crystal	theory	remark	result
La₂GeI₂(0001) on an As₂Te₃(001) substrate	r2SCAN+rVV10	-	interfacial work of separation 0.222 J/m2; shortest film–substrate distance 3.61 Å; interfacial dipole -0.0970 eV
Pm-3m LaPd3(111) on P63/mmc InSe(0001)	r2SCAN+rVV10	this method failed a lab check: work of separation	interfacial work of separation 1.11 J/m2
Pca21 ZrO2(210) on R-3c CaCO3(10-11)	r2SCAN+rVV10	-	interfacial work of separation 1.42 J/m2; shortest film–substrate distance 2.24 Å; interfacial dipole 0.38 eV
Pt₃Si(111̄) on a Cu(111) substrate, fit 2	r2SCAN+rVV10	-	interfacial work of separation 3.40 J/m2; shortest film–substrate distance 2.37 Å; contact potential across the interface 0.539 eV
TiW(110) [bcc (110)] on a cubic TaN(100) substrate, fit 2	r2SCAN+rVV10	-	interfacial work of separation 3.93 J/m2; shortest film–substrate distance 1.98 Å; contact potential across the interface 1.62 eV
KDyS₂(0001) on a Ba₃As₁₄(010) substrate	r2SCAN+rVV10	-	interfacial work of separation 0.22 J/m2; shortest film–substrate distance 3.24 Å; interfacial dipole -2.08 eV
Fe(111) on a Bi₂O₂Te(101) substrate	r2SCAN+rVV10	this method failed a lab check: work of separation	interfacial work of separation 1.77 J/m2
InGaAs₂(112) [zincblende (110)] on an InAs(110) substrate, fit 2	r2SCAN+rVV10	-	interfacial work of separation 1.42 J/m2; shortest cross-interface distance d_min 2.47 Å; interfacial dipole 0.07 eV
Im-3m V(110) on Cmc21 Al4CO4(010), fit 2	r2SCAN+rVV10	this method failed a lab check: work of separation	interfacial work of separation 2.23 J/m2
I4/mmm Ba4Sb2O(001) on Fm-3m LiI(100)	r2SCAN+rVV10	-	interfacial work of separation 0.347 J/m2; shortest film–substrate distance 2.72 Å; interfacial dipole -0.396 eV
Ni(111) on a Pt₂Si₃(0001) substrate	r2SCAN+rVV10	-	interfacial work of separation 3.66 J/m2; shortest film–substrate distance 2.16 Å; contact potential across the interface 0.42 eV
HgI₂(001) on a Rb₂SnCl₆(100) substrate	r2SCAN+rVV10	-	interfacial work of separation 0.105 J/m2; shortest film–substrate distance 3.51 Å; interfacial dipole 0.0428 eV
NiSi(001) on a CaAl₄O₇(110) substrate	r2SCAN+rVV10	this method failed a lab check: work of separation	interfacial work of separation 1.89 J/m2
Li(111) on a ScPd₃(111) substrate	r2SCAN+rVV10	-	interfacial work of separation 2.26 J/m2; shortest film–substrate distance 2.44 Å; contact potential across the interface -1.62 eV
Sb(0001) on a CdF₂(111) substrate	r2SCAN+rVV10	this method failed a lab check: work of separation	interfacial work of separation 0.369 J/m2
perovskite CaSnO₃(010) on a tetragonal HfO₂(001) substrate	r2SCAN+rVV10	-	interfacial work of separation 1.81 J/m2; shortest film–substrate distance 1.99 Å; interfacial dipole -1.02 eV
Cu(100) on a Mg₃NF₃(100) substrate, fit 2	r2SCAN+rVV10	this method failed a lab check: work of separation	interfacial work of separation 1.13 J/m2
Ge(111) on a SrMg₂Sb₂(0001) substrate	r2SCAN+rVV10	-	interfacial work of separation 1.08 J/m2; shortest film–substrate distance 2.68 Å; interfacial dipole 1.08 eV
I41/amd Sn(110) on I41/a SrZnF4(101)	r2SCAN+rVV10	this method failed a lab check: work of separation	interfacial work of separation 0.50 J/m2
trigonal La₂O₃(0001) on a CaMg₂As₂(0001) substrate	r2SCAN+rVV10	-	interfacial work of separation 0.915 J/m2; shortest film–substrate distance 2.03 Å; interfacial dipole 0.0508 eV
P-4m2 Ga2AsP(100) [zincblende (110)] on P63mc AlN(11-20)	r2SCAN+rVV10	-	interfacial work of separation 1.25 J/m2; shortest film–substrate distance 1.82 Å; interfacial dipole 0.969 eV
Cu₂CdSnTe₄(001) on a Rh₂S₃(100) substrate	r2SCAN+rVV10	-	interfacial work of separation 1.00 J/m2; shortest film–substrate distance 2.31 Å; interfacial dipole -0.81 eV
Ir(111) coating on ZnTiO₃(101̄4) (ilmenite type)	r2SCAN+rVV10	this method failed a lab check: a work of adhesion's change between two substrates	interfacial work of separation 1.48 J/m2; work of adhesion (limited to the metal's work of cohesion) 1.48 J/m2; contact angle (CA) 119 °
Im-3m Na(110) on I41/amd Sn(101), fit 4	r2SCAN+rVV10	-	interfacial work of separation 1.05 J/m2; shortest film–substrate distance 3.07 Å; contact potential across the interface -1.15 eV